First-principles data

## BeGaB (space group F-43m), temperature: 300, mass of: Be, mass: 1.0
Boltzmann equation in the hybrid HSE06, with Be's mass set to 1 results
wave-like tunneling fraction of κ_L at 300 K from the HSE06 Boltzmann transport equation with one element's atomic mass altered: 1.00 %
Γ_4ph/Γ_total of heat-carrying modes (300 K, BTE, HSE06, modified mass for one element): 11.0 %
median mean free path for heat conduction at 300 K from the phonon Boltzmann equation with HSE06 and a modified mass for one element: 130.0 nm
κ_L along a at 300 K (HSE06 BTE, one element's mass changed): 56.43 W/m·K
lattice thermal conductivity along the b axis at 300 K from the Boltzmann transport equation in HSE06 with the atomic mass of one element changed: 56.43 W/m·K
κ_lat,c (300 K, BTE, HSE06, mass substitution on one element): 56.43 W/m·K